First-principles data

According to r2SCAN+U shifted to the HSE06 gap, Li8Fe4O11 [P1] has a refractive index at 589 nm (at 21° from c) of 2.26, a refractive index at 589 nm (at 16° from a) of 2.43 and a refractive index at 589 nm (at 38° from b) of 2.57.
At the r2SCAN+rVV10 shifted to the HSE06 gap level, Rb3FeS3 [P21/c] shows a refractive index at 589 nm (along b) of 2.06, a refractive index at 589 nm (nearly perpendicular to the bc plane) of 2.08 and a refractive index at 589 nm (at 4° from c) of 2.19.
According to r2SCAN shifted to the HSE06 gap, Cs2NaCrH6 [No. 164] has a refractive index at 589 nm (across c) of 1.68 and a refractive index at 589 nm (along c) of 1.67.
At the r2SCAN shifted to the HSE06 gap level, Ca4SnS5 [No. 139] shows a refractive index at 589 nm (across c) of 3.08 and a refractive index at 589 nm (along c) of 2.62.
According to r2SCAN+U shifted to the HSE06 gap, Rb2NaMn3F12 [No. 2] has a refractive index at 589 nm (at 42° from a) of 1.53, a refractive index at 589 nm (at 19° from b) of 1.55 and a refractive index at 589 nm (at 42° from c) of 1.56.
At the r2SCAN shifted to the HSE06 gap level, Ca2PuZrN4 [No. 10] shows a refractive index at 589 nm (along b) of 2.84, a refractive index at 589 nm (perpendicular to the bc plane) of 2.90 and a refractive index at 589 nm (along c) of 2.85.
According to r2SCAN shifted to the HSE06 gap, GdP5 [No. 11] has a refractive index at 589 nm (along c) of 3.51, a refractive index at 589 nm (along b) of 3.80 and a refractive index at 589 nm (perpendicular to the bc plane) of 3.90.
According to r2SCAN+U shifted to the HSE06 gap, RaCrF6 [No. 12] has a refractive index at 589 nm (at 21° from a) of 1.60, a refractive index at 589 nm (along b) of 1.67 and a refractive index at 589 nm (at 33° from c) of 1.68.
According to r2SCAN+rVV10 shifted to the HSE06 gap, MgAs2Te4 [No. 166] has a refractive index at 589 nm (across c) of 5.61 and a refractive index at 589 nm (along c) of 6.18.
According to r2SCAN shifted to the HSE06 gap, CuAuF5 [No. 2] has a refractive index at 589 nm (at 40° from a) of 1.63, a refractive index at 589 nm (at 38° from b) of 1.96 and a refractive index at 589 nm (at 32° from c) of 2.02.
At the r2SCAN+U shifted to the HSE06 gap level, LaCoIrO6 [P312] shows a refractive index at 589 nm (across c) of 3.39 and a refractive index at 589 nm (along c) of 3.49.
According to r2SCAN+rVV10 shifted to the HSE06 gap, C9H13N5O5 [P21] has a refractive index at 589 nm (along b) of 1.56, a refractive index at 589 nm (at 46° from a) of 1.73 and a refractive index at 589 nm (at 24° from c) of 1.99.
According to r2SCAN shifted to the HSE06 gap, Ba3CaCuSi6O17 [Ama2] has a refractive index at 589 nm (along a) of 1.61, a refractive index at 589 nm (along b) of 1.63 and a refractive index at 589 nm (along c) of 1.62.
According to r2SCAN+rVV10 shifted to the HSE06 gap, CsNaTeCl6 [P312] has a refractive index at 589 nm (across c) of 1.92 and a refractive index at 589 nm (along c) of 1.93.
At the r2SCAN shifted to the HSE06 gap level, Na3LiZr3Se8 [No. 166] shows a refractive index at 589 nm (across c) of 3.41 and a refractive index at 589 nm (along c) of 2.81.
At the r2SCAN+rVV10 shifted to the HSE06 gap level, WMo3Se4S4 [No. 187] shows a refractive index at 589 nm (across c) of 4.92 and a refractive index at 589 nm (along c) of 3.37.
At the r2SCAN+U shifted to the HSE06 gap level, Li2HgMnCl6 [No. 146] shows a refractive index at 589 nm (across c) of 1.95 and a refractive index at 589 nm (along c) of 1.93.
According to r2SCAN+rVV10 shifted to the HSE06 gap, Ba2LaPaS6 [No. 14] has a refractive index at 589 nm (at 45° from a) of 2.46, a refractive index at 589 nm (at 10° from c) of 2.47 and a refractive index at 589 nm (along b) of 2.49.
At the r2SCAN shifted to the HSE06 gap level, Ba6Zn6HfS14 [No. 140] shows a refractive index at 589 nm (across c) of 2.39 and a refractive index at 589 nm (along c) of 2.46.
At the r2SCAN shifted to the HSE06 gap level, DyTm5N6 [C2/m] shows a refractive index at 589 nm (nearly perpendicular to the ab plane) of 3.04, a refractive index at 589 nm (at 9° from a) of 3.04 and a refractive index at 589 nm (along b) of 3.05.
According to r2SCAN+U+rVV10 shifted to the HSE06 gap, Tl2HgMnCl6 [C2/m] has a refractive index at 589 nm (along b) of 2.11, a refractive index at 589 nm (at 15° from c) of 2.14 and a refractive index at 589 nm (at 21° from a) of 2.16.
According to r2SCAN shifted to the HSE06 gap+SOC, K2PbBr4 [Cmmm] has a refractive index at 589 nm (along a) of 1.86, a refractive index at 589 nm (along b) of 1.89 and a refractive index at 589 nm (along c) of 1.92.
At the r2SCAN+U+rVV10 shifted to the HSE06 gap level, MgMoF6 [No. 12] shows a refractive index at 589 nm (along b) of 1.56, a refractive index at 589 nm (at 37° from c) of 1.61 and a refractive index at 589 nm (at 49° from a) of 1.64.
At the r2SCAN+rVV10 shifted to the HSE06 gap level, TlSr2AcS4 [No. 10] shows a refractive index at 589 nm (along b) of 2.43, a refractive index at 589 nm (at 54° from c) of 2.44 and a refractive index at 589 nm (at 36° from a) of 2.46.